r²SCAN run on Ca6N2Se3 in No. 167 finished: elastic constant (C11) = 109 GPa, elastic constant (C12) = 32.1 GPa, elastic constant (C13) = 20.5 GPa, elastic constant (C33) = 147 GPa, elastic constant (C44) = 34.9 GPa, elastic constant (C14) = 3.9 GPa